When Rh₃Zn₂Ge (Cmmm) is calculated with r²SCAN, the electric field gradient V_zz at Ge is -1.01 ×10²¹ V/m², the Ge-site field-gradient asymmetry parameter is 0.09, the magnitude of the Ge quadrupole coupling constant is 4.79 MHz and the maximum germanium nuclear quadrupole resonance (NQR) frequency is 0.798 MHz.
When Ba2YCrO6 (Fm-3m) is calculated with r²SCAN+U, the electric field gradient V_zz at Ba is -2.37 ×10²¹ V/m², the Ba-site field-gradient asymmetry parameter is 0.00, the magnitude of the Ba quadrupole coupling constant is 13.5 MHz, the maximum barium nuclear quadrupole resonance (NQR) frequency is 6.75 MHz, the electric field gradient V_zz at Y is -0.59 ×10²¹ V/m² and the Y-site field-gradient asymmetry parameter is 0.00.
When Li2CeP2 (P-3m1) is calculated with r²SCAN, the electric field gradient V_zz at P is 0.91 ×10²¹ V/m² and the P-site field-gradient asymmetry parameter is 0.00.
When TiNi₁₅Zn₄ (P4/mmm) is calculated with r²SCAN, the electric field gradient V_zz at Ti is 0.07 ×10²¹ V/m², the Ti-site field-gradient asymmetry parameter is 0.00, the magnitude of the Ti quadrupole coupling constant is 0.389 MHz and the maximum titanium nuclear quadrupole resonance (NQR) frequency is 0.083 MHz.
When K₂MnInCl₆ (P1̄) is calculated with r²SCAN+U+rVV10, the electric field gradient V_zz at Mn is -2.40 ×10²¹ V/m², the Mn-site field-gradient asymmetry parameter is 1, the magnitude of the Mn quadrupole coupling constant is 19.2 MHz and the maximum manganese nuclear quadrupole resonance (NQR) frequency is 5.07 MHz.
When Rb₂KSnBr₅ (Cmc2₁) is calculated with r²SCAN+rVV10, the electric field gradient V_zz at K is 1.40 ×10²¹ V/m², the K-site field-gradient asymmetry parameter is 0.51, the magnitude of the K quadrupole coupling constant is 2.04 MHz, the maximum potassium nuclear quadrupole resonance (NQR) frequency is 1.06 MHz, the electric field gradient V_zz at Sn is 5.66 ×10²¹ V/m² and the Sn-site field-gradient asymmetry parameter is 0.51.
We ran r²SCAN on AgTaO₂F₂ (P2₁/m) and found that its electric field gradient V_zz at Ag is -8.14 ×10²¹ V/m², its Ag-site field-gradient asymmetry parameter is 0.19, its electric field gradient V_zz at Ta is -7.35 ×10²¹ V/m², its Ta-site field-gradient asymmetry parameter is 0.96, its magnitude of the Ta quadrupole coupling constant is 563 MHz and its maximum tantalum nuclear quadrupole resonance (NQR) frequency is 109 MHz.
We ran r²SCAN+U on KTl2PuF6 (P-1) and found that its electric field gradient V_zz at K is -1.41 ×10²¹ V/m², its K-site field-gradient asymmetry parameter is 0.81, its magnitude of the K quadrupole coupling constant is 2.06 MHz, its maximum potassium nuclear quadrupole resonance (NQR) frequency is 1.14 MHz, its electric field gradient V_zz at Tl is 4.55 ×10²¹ V/m² and its Tl-site field-gradient asymmetry parameter is 0.81.
We ran r²SCAN+rVV10 on La2CoInBi (P4/mmm) and found that its electric field gradient V_zz at Bi is -9.58 ×10²¹ V/m², its Bi-site field-gradient asymmetry parameter is 0.00, its magnitude of the Bi quadrupole coupling constant is 97.8 MHz and its maximum bismuth nuclear quadrupole resonance (NQR) frequency is 16.3 MHz.
We ran r²SCAN on ScW₆Mo₅ (Immm) and found that its electric field gradient V_zz at Sc is 0.67 ×10²¹ V/m², its Sc-site field-gradient asymmetry parameter is 0.58, its magnitude of the Sc quadrupole coupling constant is 3.58 MHz and its maximum scandium nuclear quadrupole resonance (NQR) frequency is 0.741 MHz.
When Tl₃InSn₃S₈ (R3̄m) is calculated with r²SCAN+rVV10, the electric field gradient V_zz at Sn is 3.13 ×10²¹ V/m² and the Sn-site field-gradient asymmetry parameter is 0.35.
When Hf3Zr5N8 (R-3m) is calculated with r²SCAN, the electric field gradient V_zz at Hf is 1.65 ×10²¹ V/m², the Hf-site field-gradient asymmetry parameter is 0.94, the magnitude of the Hf quadrupole coupling constant is 134 MHz and the maximum hafnium nuclear quadrupole resonance (NQR) frequency is 26.0 MHz.
We ran r²SCAN on Au₁₀Zn₆Ga (P3̄1m) and found that its electric field gradient V_zz at Zn is 3.62 ×10²¹ V/m², its Zn-site field-gradient asymmetry parameter is 0.28, its magnitude of the Zn quadrupole coupling constant is 10.7 MHz, its maximum zinc nuclear quadrupole resonance (NQR) frequency is 3.16 MHz, its electric field gradient V_zz at Ga is -1.86 ×10²¹ V/m² and its Ga-site field-gradient asymmetry parameter is 0.00.
We ran r²SCAN on RbMnZnH₆ (P6̄m2) and found that its electric field gradient V_zz at Rb is -2.74 ×10²¹ V/m², its Rb-site field-gradient asymmetry parameter is 0.00, its magnitude of the Rb quadrupole coupling constant is 8.84 MHz, its maximum rubidium nuclear quadrupole resonance (NQR) frequency is 4.42 MHz, its electric field gradient V_zz at Mn is -8.43 ×10²¹ V/m² and its Mn-site field-gradient asymmetry parameter is 0.00.
We ran r²SCAN on Ti₆IrPd (I4/mmm) and found that its electric field gradient V_zz at Pd is -5.54 ×10²¹ V/m², its Pd-site field-gradient asymmetry parameter is 0.00, its magnitude of the Pd quadrupole coupling constant is 88.5 MHz and its maximum palladium nuclear quadrupole resonance (NQR) frequency is 26.5 MHz.
When Rb₂NaInAs₂ (Ibam) is calculated with r²SCAN+rVV10, the electric field gradient V_zz at As is -14.4 ×10²¹ V/m², the As-site field-gradient asymmetry parameter is 0.06, the magnitude of the As quadrupole coupling constant is 108 MHz and the maximum arsenic nuclear quadrupole resonance (NQR) frequency is 54.1 MHz.
When Sc6Sb5As (C2/m) is calculated with r²SCAN, the electric field gradient V_zz at As is 0.62 ×10²¹ V/m², the As-site field-gradient asymmetry parameter is 0.23, the magnitude of the As quadrupole coupling constant is 4.63 MHz and the maximum arsenic nuclear quadrupole resonance (NQR) frequency is 2.34 MHz.
When TlSeO2F (P21/m) is calculated with r²SCAN+rVV10, the electric field gradient V_zz at Tl is -2.71 ×10²¹ V/m², the Tl-site field-gradient asymmetry parameter is 0.36, the electric field gradient V_zz at Se is -39.5 ×10²¹ V/m², the Se-site field-gradient asymmetry parameter is 0.82, the electric field gradient V_zz at O is 12.3 ×10²¹ V/m² and the O-site field-gradient asymmetry parameter is 0.44.
We ran r²SCAN on Ti₂Ni₂GaSb (I4̄2d) and found that its electric field gradient V_zz at Sb is 2.74 ×10²¹ V/m², its Sb-site field-gradient asymmetry parameter is 0.00, its magnitude of the Sb quadrupole coupling constant is 35.9 MHz and its maximum antimony nuclear quadrupole resonance (NQR) frequency is 10.8 MHz.
When Ba₄Cu₆F₁₉ (I23) is calculated with r²SCAN+U, the electric field gradient V_zz at Ba is 5.44 ×10²¹ V/m², the Ba-site field-gradient asymmetry parameter is 0.00, the magnitude of the Ba quadrupole coupling constant is 31.1 MHz, the maximum barium nuclear quadrupole resonance (NQR) frequency is 15.5 MHz, the electric field gradient V_zz at Cu is 21.6 ×10²¹ V/m² and the Cu-site field-gradient asymmetry parameter is 0.26.
When Ca11(CN2)2N6 (P42/mnm) is calculated with r²SCAN, the electric field gradient V_zz at C is -4.00 ×10²¹ V/m² and the C-site field-gradient asymmetry parameter is 0.02.
When BaAg₂O₂ (I4₁/amd) is calculated with r²SCAN, the electric field gradient V_zz at Ag is -21.6 ×10²¹ V/m², the Ag-site field-gradient asymmetry parameter is 0.47, the electric field gradient V_zz at Ba is -13.8 ×10²¹ V/m², the Ba-site field-gradient asymmetry parameter is 0.00, the magnitude of the Ba quadrupole coupling constant is 78.7 MHz and the maximum barium nuclear quadrupole resonance (NQR) frequency is 39.4 MHz.
When Gd2Re2C3 (C2/m) is calculated with r²SCAN, the electric field gradient V_zz at Gd is -10.8 ×10²¹ V/m², the Gd-site field-gradient asymmetry parameter is 0.22, the magnitude of the Gd quadrupole coupling constant is 331 MHz, the maximum gadolinium nuclear quadrupole resonance (NQR) frequency is 167 MHz, the electric field gradient V_zz at Re is -38.3 ×10²¹ V/m² and the Re-site field-gradient asymmetry parameter is 0.24.
When MgHg₂CdTe₄ (I4̄2m) is calculated with r²SCAN+rVV10, the electric field gradient V_zz at Te is -15.8 ×10²¹ V/m² and the Te-site field-gradient asymmetry parameter is 0.62.